Computed values

Within DFT-LDA, Ge₃S₂Se [P3̄m1] is found to have a unit cell volume of 116.6 Å³ and a number of atoms in the cell of 6.
Within r2SCAN meta-GGA, V2MoGe2 [P4/mbm] is found to have a unit cell volume (Z = 2) of 143.5 Å³.
Within r2SCAN meta-GGA, Hf6AlN [R-3] is found to have a unit cell volume (hexagonal axes, 24 atoms) of 458.2 Å³ and a volume per atom of 19.09 Å³.
Within DFT (PBE), B32 InLi is found to have a unit cell volume of 327.9 Å³, a number of formula units Z of 8 and a volume per atom of 20.49 Å³.
Within PET-OMat-S (machine-learned potential), Rh2Co3 [I4/mmm] is found to have a unit cell volume of 122.6 Å³ and a number of atoms in the cell of 10.
Within DFT (PBEsol), Cd₂ICl₅ [C2] is found to have a unit cell volume of 560.2 Å³ and a number of formula units Z of 2.
Within DFT (PBEsol), the barium iridium oxide Ba₂IrO₆ [Fm3̄m] is found to have a unit cell volume of 527.3 Å³ and a number of atoms in the cell of 36.
Within HSE06 hybrid DFT, the barium zirconium palladium oxide Ba₂ZrPdO₆ [Fm3̄m] is found to have a unit cell volume of 541.6 Å³ and a number of atoms in the cell of 40.
Within r²SCAN+U, the rubidium iron titanium oxide RbFeTi₃O₈ [Cm] is found to have a unit cell volume of 310.7 Å³ and a number of atoms in the cell of 26.
TiZrHfTeS₅ [P1] was studied in r²SCAN+D3(BJ), where its unit cell volume equals 209.6 Å³, its number of atoms in the cell equals 9 and its volume per atom equals 23.29 Å³.
WNa₃O₄Br [P6₃mc] was studied in r2SCAN meta-GGA, where its unit cell volume (18 atoms) equals 370.1 Å³ and its volume per atom equals 20.56 Å³.
the yttrium zinc ruthenium oxide Y₂ZnRuO₆ [Pmmm] was studied in r2SCAN meta-GGA, where its unit cell volume equals 120.1 Å³ and its number of atoms in the cell equals 10.
Within SevenNet-0 (machine-learned potential), InLiRbCsCl₆ [R3m] is found to have a unit cell volume (hexagonal axes, Z = 6) of 1734 Å³ and a volume per atom of 28.90 Å³.
Within DFT (PBE), CoPdNi intermetallic [P3m1] is found to have a unit cell volume of 37.77 Å³ and a number of atoms in the cell of 3.
Au₂SnBi₂ intermetallic [P2₁/m] was studied in MACE-MPA-0 (machine-learned potential), where its unit cell volume (10 atoms) equals 273.9 Å³.
Within r²SCAN+rVV10, the cesium titanium bromide CsTiBr₄ [Cmcm] is found to have a unit cell volume (24 atoms) of 819.4 Å³ and a volume per atom of 34.14 Å³.
Within r2SCAN meta-GGA, SrCu3O3 [P1] is found to have a unit cell volume of 198.4 Å³, a number of formula units Z of 2 and a volume per atom of 14.17 Å³.
Within r2SCAN meta-GGA, Na2MgGeO4 [Pc] is found to have a unit cell volume (Z = 2) of 213.1 Å³.
the cadmium zinc sulfide CdZn₄S₅ [I4̄m2] was studied in Stillinger-Weber (force field), where its unit cell volume equals 414.3 Å³ and its number of formula units Z equals 2.
YZrRu intermetallic [P6̄2m] was studied in r2SCAN meta-GGA, where its unit cell volume (Z = 3) equals 197.2 Å³.
Within r2SCAN meta-GGA, MgLi2SiTe4 [I-42m] is found to have a unit cell volume of 487.1 Å³, a number of atoms in the cell of 16 and a volume per atom of 30.44 Å³.
the calcium lutetium oxide Ca₃Lu₂O₆ [P3̄m1] was studied in r2SCAN meta-GGA, where its unit cell volume (Z = 1) equals 147.6 Å³ and its volume per atom equals 13.42 Å³.
alpha-Sr3(PO4)2 [R-3m] was studied in r2SCAN meta-GGA, where its unit cell volume (hexagonal axes, Z = 3) equals 498.8 Å³.
Cd₂CaGeSi [I4mm] was studied in r2SCAN meta-GGA, where its unit cell volume equals 222.1 Å³, its number of formula units Z equals 2 and its volume per atom equals 22.21 Å³.